Simulation summary

When the Zr-Nb-Sn compound ZrNbSn (I4/mmm) is calculated with r²SCAN, the volume of the conventional unit cell is 254.8 Å³, the number of formula units Z is 4 and the volume per atom is 21.23 Å³. We ran r²SCAN on the Cd-Zn-Ga compound CdZn2Ga (P4/mmm) and found that its volume of the conventional unit cell is 70.91 Å³, its number of formula units Z is 1 and its volume per atom is 17.73 Å³. We ran SevenNet-0 (machine-learned potential) on CsBaSrO6I (R3) and found that its unit cell volume (hexagonal axes, 30 atoms) is 586.3 Å³ and its volume per atom is 19.54 Å³. When RbICl4 (C2/c) is calculated with r2SCAN+rVV10, the unit cell volume is 731.8 Å³ and the number of atoms in the cell is 24. We ran GGA-PBEsol on Nb2Si3C5 (Imm2) and found that its volume of the unit cell is 235.6 Å³ and its number of formula units Z is 2. We ran r2SCAN+rVV10 on AgBeBO3 (P1) and found that its cell volume is 116.5 Å³ and its number of atoms in the cell is 12. When HfSiO4 (hafnium silicate) (P2) is calculated with SevenNet-l3i5+D3(BJ) (machine-learned potential), the volume of the conventional unit cell (18 atoms) is 274.6 Å³. When Ba(BrO3)2 (barium bromate) (C2/c) is calculated with r²SCAN, the cell volume V is 654.1 Å³ and the number of formula units Z is 4. We ran r2SCAN+rVV10 on C34H22N4O8 (P-1) and found that its unit cell volume is 622.9 Å³ and its number of formula units Z is 1. We ran GGA-PBEsol on the lanthanum yttrium antimonide La5YSb6 (C2/m) and found that its unit cell volume (24 atoms) is 785.8 Å³. When the barium neodymium cobalt oxide BaNd2CoO5 (Immm) is calculated with r2SCAN+U, the volume of the conventional unit cell is 270.2 Å³ and the number of formula units Z is 2. When the Fe-Co-Pt compound FeCo2Pt (P4/mmm) is calculated with optB88-vdW, the unit cell volume is 49.66 Å³ and the number of atoms in the cell is 4.